Simulation summary

KRbAg2O4 [Amm2] by DFT-PBEsol → computed E_gap 1.06 eV
Cu₂MgS₂Se₂Sn [P222, #16], 2 + 2 superlattice by DFT-HSE06 → computed E_gap 0.81 eV